- MgPbAt4 [C2/m]: r²SCAN+rVV10 calculated lowest direct bandgap 2.56 eV, calculated band gap with SOC 1.32 eV, calculated SOC-corrected minimum direct gap 1.51 eV